First-principles data

dithallium tritelluride (001) surface (space group C2/c, #15), terminated by half a plane of Te, with Te and Tl beneath, from the bulk band edges by r²SCAN+rVV10 => conduction band minimum below the vacuum level 4.1 eV
Mg₂InTaO₆ (space group R3, #146), T/K = 600 by r2SCAN => frequency at 50% cumulative lattice thermal conductivity for 100 nm grains 79 cm^-1, frequency at 90% cumulative lattice thermal conductivity for 100 nm grains 161 cm^-1
La₂CoScO₆ (space group Fm3̄m, #225) by r²SCAN+U (remark: has imaginary modes) => most negative vibrational frequency of the lattice -198 cm^-1, upper limit of the phonon spectrum 813 cm^-1
Ca₂BiF₂ (space group I4/mmm, #139) by r2SCAN => absorption cross section per unit volume of a small sphere in water from 400 to 700 nm 40 μm²/μm³, absorption cross section per unit volume of a small sphere in water from 700 to 1350 nm 1.5 μm²/μm³
Y3NiAlS7 (space group P63) by r²SCAN shifted to the HSE06 gap => refractive index extrapolated to infinite wavelength 2.45, electronic part of the relative permittivity (ε_el) 5.98, index of refraction n for 589 nm light 2.57, long-wavelength refractive-index anisotropy 0.034, Δn at 589 nm 0.061, Abbe number V_d 14
YNi on 4H-SiC(0001) by r²SCAN with HSE06 band edges (remark: this method failed its lab check) => Φ_Bn 1.09 eV, Φ_Bp 2.05 eV
Np(PO₄)Cl (space group C2/m, #12) by r²SCAN shifted to the HSE06 gap => refractive index at 589 nm for light polarized along b 1.84, refractive index n for 589 nm light polarised almost normal to the a–b plane 1.92, refractive index n at 7° from [100] (λ = 589 nm) 2.02
CrCmOS2 (space group C2/m) by r2SCAN => DOS effective mass m_d* of the conduction band 4.8 mₑ, effective density of states at the conduction band edge at room temperature 2.6e+20 cm^-3, energy distance to the next-lowest conduction band with the same spin orientation 0.77 eV, effective mass of holes 0.51 mₑ, hole DOS effective mass 0.94 mₑ, valence band effective density of states N_v at room temperature 2.3e+19 cm^-3
Sc₃Co₆Cd₂In (space group C2/m, #12) by PBEsol => heat of formation -0.1 eV per atom
Co₂Ni₄Pt₃ (space group C2/m, #12) by r2SCAN => N(E_F) 0.80 per eV per atom
Rb₂P₂S₆ (space group Immm, #71), conduction-band electrons by r²SCAN + SOC => S at carrier concentration 1e+18 cm⁻³ and T = 900 K -705 μV K⁻¹, S at carrier concentration 1e+19 cm⁻³ and T = 900 K -507 μV K⁻¹, S at carrier concentration 1e+20 cm⁻³ and T = 900 K -309 μV K⁻¹, S at carrier concentration 1e+21 cm⁻³ and T = 900 K -114 μV K⁻¹
Ce2PuO4Te (space group P4/mmm) by r²SCAN+U => μ_0M 0.48 T, electron spin polarisation at ε_F 100 %
Y₆AgTe₃Se₂ (space group C2/m, #12) by r²SCAN+rVV10 => bare Drude plasma energy 2.43 eV, lowest unscreened intraband plasma energy over electric-field directions 2.34 eV, lowest-energy plasmon 15.44 eV, localised surface plasmon Q factor (−ε_1/ε_2) for 633 nm light 0.15, solar absorptance α_s (opaque) 54 %, light transmittance τ_v of a 10 nm layer 55 %
LuMoO₄Cl (space group P1̄, #2) by r2SCAN => Lu 5d orbital occupancy per atom 1.1, barycentre of the filled part of the Lu 5d band referenced to the valence band edge E_v -3.11 eV, Lu 4f orbital occupancy per atom 14, barycentre of the filled part of the Lu 4f band referenced to the valence band edge E_v -2.42 eV, Mo 4d orbital occupancy per atom 3.4, barycentre of the filled part of the Mo 4d band referenced to the valence band edge E_v -4.54 eV
ZrSiO₄(110) [I4₁/amd] with a ScPt(110) [Pm3̄m] overlayer by r²SCAN+rVV10 with HSE06 band edges (remark: this method failed a lab check: a barrier's change between two metals on one substrate) => Φ_Bn 1.60 eV, Φ_Bp 4.89 eV
rutile germanium oxide, ε_[001] = -1%, uniaxial by AM05 => elastic strain energy 1.306 meV atom⁻¹, tension-positive uniaxial stress -4.317 GPa
Sr₂LaIn₂Sb₄ (space group C2/m, #12) by r²SCAN+rVV10 => nearest-neighbour bond length d(In–Sb) 2.87 Å, nearest-neighbour bond length d(La–Sb) 3.29 Å, nearest-neighbour bond length d(Sr–Sb) 3.42 Å
Rh₅Au (space group P4/mmm, #123) by PBEsol => N(E) within ~0.2 eV of E_F 1.382 states/eV per atom
TaNbN₂ (space group P6̄, #174) by r2SCAN => majority-minus-minority spin polarisation of the current 0.00 %, smallest unscreened plasma frequency for any polarisation direction 2.79 eV, free-carrier plasma frequency along the direction where it is highest 2.95 eV, resistivity × mean free path (ρλ) 39.7 10⁻¹⁶ Ω m², resistivity–mean free path product along the most favorable axis 35.5 10⁻¹⁶ Ω m², highest ρλ among the transport axes 42.2 10⁻¹⁶ Ω m²
carbon (space group Fd3̄m, #227), pair made of a substitutional germanium impurity and interstitial hydrogen by HSE06 => spin magnetic moment in the +1 charge state 0 μB, spin magnetic moment in the -1 charge state 0 μB
CdZnS₂ (space group Pmc2₁, #26), excess electron self-trapped as a small polaron by r2SCAN (remark: no self-trapped carrier was found) => E_trap 0.00 eV
Cu₂VO₅ (space group Pnnm, #58) by HSE06 => heat of formation -1.3 eV per atom
LaIr₂GeP (space group P4/nmm, #129) by r2SCAN => reflectivity (450 nm) 41 %, reflectivity (550 nm) 42 %, reflectivity (633 nm) 47 %, reflectivity (650 nm) 49 %
Ti₂Ni₃ (001) surface (space group Cmcm, #63), 6.4 Å thick layer by r2SCAN => N(E) within ~0.2 eV of E_F 0.794 states/eV per atom
Sc₄GaBiN (space group Cmcm, #63) by r2SCAN => Sc 3d orbital occupancy per atom 1.7, Sc 3d-band center vs. E_F (occupied states) -2.41 eV, Ga 4s orbital occupancy per atom 1.3, Ga 4s-band center vs. E_F (occupied states) -6.43 eV, Ga 4p orbital occupancy per atom 2.8, Ga 4p-band center vs. E_F (occupied states) -1.66 eV
Cs₂AcNp₃O₁₂ (space group C2/m, #12) by r2SCAN => formation energy relative to the convex hull 0.0 meV atom⁻¹, cohesive energy E_c 5.87 eV per atom, ρ_calc 6.82 g/cc, E_form (SOC) -3.027 eV per atom
Pb₃ZrTi₂O₉ (space group Pmm2, #25) by r²SCAN shifted to the HSE06 gap => direct absorption onset at α = 1 μm⁻¹ 4.13 eV, calculated onset–gap separation (E_onset − E_gap) 0.74 eV, direct absorption onset at α = 10 μm⁻¹ 4.62 eV, optical absorption coefficient for vertical transitions at a wavelength of 589 nm 0.00 per μm, maximum theoretical PV efficiency for a 0.5-micrometer-thick absorber (direct absorption only) 0.0 %
PbCdSn₂Te₄ (space group P2/m, #10) by SCAN => heat of formation -0.3 eV per atom
MnRh₂IrS₈ (space group P2/m, #10) by r2SCAN => calculated E_gap with SO coupling 0.00 eV
Pb₄CdSTe₄ (space group R3̄m, #166) by PBEsol => lowest zone-center optical phonon frequency (negative if imaginary) 32.12 cm^-1
SrCaP₂ (space group P6̄2m, #189) by r²SCAN and r²SCAN+rVV10 => largest component of the Pockels tensor 0.19 pm/V, maximum n³r 2.82 pm/V, max. EO figure of merit n³r/ε_r (ε_r parallel to the field) 0.29 pm/V
corundum-type Mg₄Ta₂O₉ (space group P3̄c1, #165), O 1s photoelectron line, reference: IrO2, in space group 136 by r2SCAN => core-level binding energy referenced to the VBM 527.94 eV, core-level shift -2.06 eV, initial-state contribution to the binding energy shift -4.03 eV, final-state contribution to the CLS 1.96 eV